Simulation summary

Task: estimate the r2SCAN+DMFT at 600 K with a fixed double counting, paramagnetic, with an assumed rate for phonons result for Al₄Fe₁₇Ga₄V₇ [I4/mmm] (double counting: fixed, bands: r2scan, kelvin: 600) (remark: sensitive to the assumed scattering).
Answer: paramagnetic DMFT Seebeck coefficient at 600 K -79 μV K⁻¹